Within r²SCAN, a (101) slab of La₂NiAl₄Ge₂ [I4/mmm, no. 139] (4.1 Å thick film) is found to have a nearest-neighbor distance averaged over all atoms of 2.597 Å, a height difference between the highest and lowest nuclei in the film of 2.701 Å and a shortest interatomic distance of 2.311 Å. Within r²SCAN, BaMg₂AuGa [I4mm, no. 107] is found to have a Ba 5p orbital occupancy per atom of 6.0, a barium 5p band centre (filled states only, Fermi level at zero) of -13.71 eV, an Au 5d orbital occupancy per atom of 9.8, a gold 5d band centre (filled states only, Fermi level at zero) of -4.71 eV, a Ga 4s orbital occupancy per atom of 1.7 and a gallium 4s band centre (filled states only, Fermi level at zero) of -5.90 eV.